{"compound": "MgSn4Te5", "space_group": "C2/m, no. 12", "system": "temperature: 600, bands: hse06, carriers: holes, doping: 19", "method": "AMSET without the carriers' screening of phonons (r²SCAN's bands fitted to HSE06's, with spin-orbit coupling)", "Fröhlich scattering fraction for holes in the impurity-free crystal at 600 K [%]": 90, "intrinsic hole–polar-phonon scattering rate at 600 K [per ps]": 44.7, "Seebeck coefficient calculated with AMSET at 600 K and a hole concentration of 10¹⁹ cm⁻³ [uV/K]": 194}
{"compound": "Cu2MgSnTe4", "space_group": "I-42m, no. 121", "method": "AMSET without the carriers' screening of phonons (r²SCAN's bands fitted to HSE06's, with spin-orbit coupling)", "Fröhlich scattering fraction for holes in the impurity-free crystal at 600 K [%]": 88, "p-type power factor anisotropy at 600 K (AMSET, best-axis peak over worst-axis value at the same doping)": 1.0, "maximum p-type power factor along the best axis at 600 K from AMSET [μW/(cm K²)]": 31.7, "σ (p = 10¹⁹ cm⁻³, 600 K, AMSET) [S/cm]": 114, "hole mobility at p = 10¹⁹ cm⁻³ and 600 K (AMSET) [cm²/Vs]": 71}
{"compound": "tin selenohypodiphosphate (Sn2P2Se6)", "space_group": "Pc, no. 7", "method": "AMSET without the carriers' screening of phonons (r²SCAN's bands fitted to HSE06's, with spin-orbit coupling)", "Fröhlich scattering fraction for holes in the impurity-free crystal at 600 K [%]": 93, "p-type power factor anisotropy at 600 K (AMSET, best-axis peak over worst-axis value at the same doping)": 2.7, "maximum p-type power factor along the best axis at 600 K from AMSET [μW/(cm K²)]": 6.1, "σ (p = 10¹⁹ cm⁻³, 600 K, AMSET) [S/cm]": 6, "hole mobility at p = 10¹⁹ cm⁻³ and 600 K (AMSET) [cm²/Vs]": 4}